Computed values

HISS predicts that VCr2 (Fd-3m) has a lowest optical phonon at the zone centre (negative if imaginary) of 205.6 cm⁻¹.